Simulation summary

| Crystal | Space group | System | Theory | Result | experimental value |
|---|---|---|---|---|---|
| Cu$_{2}$Ge$_{2}$Nd | I4/mmm | - | GGA-PBEsol | density 8.158 g/cm³; average nearest-neighbor distance ⟨d$_{NN}$⟩ 2.565 Å; length of lattice vector a 4.090 Å; lattice parameter c 10.14 Å; Nd-site bond length averaged over the 16 nearest neighbours 3.202 Å | a = 4.129, c = 10.216 Å (CeAl2Ga2 type) |
| Al$_{3}$Co$_{2}$La$_{3}$(20$\bar{1}$) | C2/m | a half-occupied layer of La termination above La and Al | r²SCAN | out-of-plane displacement of outer lanthanum atoms (positive away from the slab centre) -0.16 Å | - |